Simulation summary

Calculations on ScNi6Al6 [Immm, orthorhombic] with r²SCAN yield an intraband plasma frequency of 3.49 eV, a Fermi velocity vF (rms) of 3.35 ×10⁵ m/s, a ρλ of 15.7 ×10⁻¹⁶ Ω m², a lowest plasma frequency ωp of 2.50 eV, a largest principal plasma frequency of 4.82 eV and a ρλ product along the best axis of 9.40 ×10⁻¹⁶ Ω m².